DFT-PBE run on hexagonal TaNbN₂ (P6̄m2) finished: unit cell volume (4 atoms) = 42.80 Å³